DFT results

When SrHfO₃ (strontium hafnate) (R3̄c) is calculated with r²SCAN, the electron density of states mass is 0.74 m_e, the effective density of conduction states at 300 K is 1.6e+19 per cm³, the distance to the next conduction band is 0.08 eV, the hole mass is 2.8 m_e, the hole density of states mass is 7.1 m_e and the effective density of valence states at 300 K is 4.8e+20 per cm³.
We ran r2SCAN+rVV10 on Ra₂OBrF (P3m1) and found that its electron density of states mass is 0.35 m_e, its effective density of conduction states at 300 K is 5.3e+18 per cm³, its distance to the next conduction band is 1.65 eV, its hole mass is 7.8 m_e, its hole density of states mass is 18 m_e and its effective density of valence states at 300 K is 1.9e+21 per cm³.